Q: What does r2SCAN+U give for CuF$_{4}$LiNa [Imma]?
A: The volume is 11.2 Å³ per atom.

Task: estimate the GW (G0W0@r2SCAN) result for Cs$_{2}$SbTe$_{4}$Y [P2/m].
Answer: calculated band gap 1.91 eV

Q: What does EAM (force field) give for Fe$_{3}$Ni$_{2}$Pd$_{2}$Pt [Amm2] (under biaxial strain of +0.5% in the (010) plane)?
A: The volume is 12.6 Å³ per atom.

Task: estimate the r2SCAN+rVV10 result for AsKNa$_{2}$S$_{4}$ [I-42m].
Answer: quadrupole coupling size (Na) 3.94 MHz, highest NQR line (Na) 1.97 MHz, field gradient Vzz (As) 0.70 ×10²¹ V/m², field gradient's asymmetry (As) 0.00, quadrupole coupling size (As) 5.25 MHz and highest NQR line (As) 2.63 MHz

Q: What does r²SCAN give for AlScY$_{2}$ [P4/mmm]?
A: The resistivity times mean free path along worst axis is 44.0 ×10⁻¹⁶ Ω m².

Q: What does r²SCAN give for Sr2Pt4AgGe3 [P-4m2]?
A: The absorption of a small sphere in water (400 to 700 nm) is 24 μm²/μm³ and the absorption of a small sphere in water (700 to 1350 nm) is 6.9 μm²/μm³.

Q: What does r²SCAN give for Al$_{24}$CoO$_{48}$Y$_{7}$ [C2]?
A: The density is 4.10 g/cm³, the energy above competing phases is 65 meV/atom and the cohesive energy is 6.54 eV/atom.

Q: What does r²SCAN give for Ru$_{2}$Sc$_{2}$Zr$_{3}$ [C2/m]?
A: The colour CIELAB (L*) is 76, the colour CIELAB (a*) is 2, the colour CIELAB (b*) is 0.00 and the colour CIELAB (C*) is 2.

Q: What does r²SCAN give for AsPd$_{2}$ [Cmc2$_{1}$]?
A: The colour CIELAB (L*) is 80, the colour CIELAB (a*) is 1, the colour CIELAB (b*) is 1 and the colour CIELAB (C*) is 2.

Q: What does r2SCAN+U+rVV10 give for KCdCoCl5 [C2/c]?
A: The energy of formation is -1.45 eV per atom.

Q: What does r²SCAN give for Ba$_{2}$Cu$_{3}$O$_{6}$Tm [P4/mmm]?
A: The Neel temperature without 4f moments is 224 K, the mean field temperature without 4f moments is 382 K, the Curie Weiss temperature without 4f moments is -332 K, the magnon bandwidth is 459 meV, the fastest magnon speed is 140 km/s and the slowest magnon speed is 6.9 km/s.

Q: What does r²SCAN give for Mg5Ga [P-6m2]?
A: The resistivity times mean free path along worst axis is 12.6 ×10⁻¹⁶ Ω m².

Q: What does r2SCAN+SOC give for HoP5 [P21/m] (remark: The undoped crystal's own electrons and holes change the coefficient by 10 μV/K or more up to 10¹⁹ per cm³ at 600 K and up to 10²⁰ at 900 K, and the second set's often at heavier doping and lower temperature too. Those values, of which some even have their sign reversed, hang on the gap, and on giving electrons and holes the same relaxation time. r2SCAN usually makes a gap too narrow. In the DFT code and without spin-orbit coupling, HSE06 gives these bands a gap of 0.67 eV)?
A: The undoped conductivity over relaxation time (300 K) is 0.0039 ×10¹⁸ per Ω m s, the undoped conductivity over relaxation time (600 K) is 0.21 ×10¹⁸ per Ω m s and the undoped conductivity over relaxation time (900 K) is 1.0 ×10¹⁸ per Ω m s.

Q: What does mBEEF give for GaAlN2 [R-3m] (at 4.5 GPa)?
A: The volume is 8.6 Å³ per atom.

Q: What does PET-MAD-S 1.6+D3(BJ) (machine-learned potential) give for CsRb2InI6 [R3]?
A: The shear modulus (Hill average) is 3.89 GPa, the Young's modulus (Hill average) is 10.44 GPa, the elastic constant C11 is 20.97 GPa, the elastic constant C12 is 11.51 GPa, the elastic constant C13 is 8.48 GPa and the elastic constant C33 is 10.51 GPa.

Task: estimate the r²SCAN result for Bi6TeO12 [R-3].
Answer: bulk over shear modulus 2.73, longitudinal sound speed 3.45 km/s, transverse sound speed 1.71 km/s, mean sound speed 1.92 km/s, Debye temperature 229 K and minimum lattice thermal conductivity 0.61 W/(m K)

Q: What does r²SCAN give for Cr3BeN [Cmcm]?
A: The calculated band gap is 0.00 eV.

Task: estimate the r²SCAN result for AgHfKS$_{3}$ [P2$_{1}$/m].
Answer: bulk modulus 36 GPa

Task: estimate the r2SCAN+SOC result for AgLa$_{2}$OP$_{2}$ [C2/m] (remark: The undoped crystal's own electrons and holes change the coefficient by 10 μV/K or more up to 10¹⁹ per cm³ at 600 K and up to 10²⁰ at 900 K, and the second set's often at heavier doping and lower temperature too. Those values hang on the gap, and on giving electrons and holes the same relaxation time. r2SCAN usually makes a gap too narrow. HSE06 gives these bands a gap of 0.57 eV).
Answer: undoped conductivity over relaxation time (best conducting, 300 K) 0.0050 ×10¹⁸ per Ω m s, undoped conductivity over relaxation time (best conducting, 600 K) 0.37 ×10¹⁸ per Ω m s, undoped conductivity over relaxation time (best conducting, 900 K) 2.0 ×10¹⁸ per Ω m s, undoped conductivity over relaxation time (second, 300 K) 0.0048 ×10¹⁸ per Ω m s, undoped conductivity over relaxation time (second, 600 K) 0.31 ×10¹⁸ per Ω m s and undoped conductivity over relaxation time (second, 900 K) 1.4 ×10¹⁸ per Ω m s

Task: estimate the r2SCAN+SOC result for Ag$_{4}$Mo$_{5}$O$_{17}$ [P-1].
Answer: valence spin splitting 0.00 meV, valence spin splitting coefficient α 0.00 eV Å, conduction spin splitting 0.00 meV and conduction spin splitting coefficient α 0.00 eV Å

Q: What does r²SCAN give for KRbSnZn [P2$_{1}$/m]?
A: The quadrupole coupling size (K) is 1.04 MHz, the highest NQR line (K) is 0.565 MHz, the field gradient Vzz (Zn) is -12.9 ×10²¹ V/m², the field gradient's asymmetry (Zn) is 0.27, the quadrupole coupling size (Zn) is 38.2 MHz and the highest NQR line (Zn) is 11.3 MHz.

Q: What does r2SCAN+SOC give for electron carriers in Bi$_{4}$Ti$_{3}$O$_{12}$ (bismuth titanate) [Cc]?
A: The Seebeck coefficient at 300 K (doping 1e+18 per cm³) is -503 μV/K, the Seebeck coefficient at 300 K (doping 1e+19 per cm³) is -305 μV/K, the Seebeck coefficient at 300 K (doping 1e+20 per cm³) is -109 μV/K and the Seebeck coefficient at 300 K (doping 1e+21 per cm³) is -38 μV/K.

Q: What does BEEF-vdW give for N-Nb2O5 [C2/m] (-2.4% biaxial strain in the (001) plane)?
A: The mean electron mass is 0.81 electron masses.
Measurements on unstrained Nb2O5 (phase not stated) find an electron mass of 3 m_e (density-of-states).

Task: estimate the r²SCAN result for elpasolite Cs2NaYF6 [Fm-3m].
Answer: mean electron mass 0.47 electron masses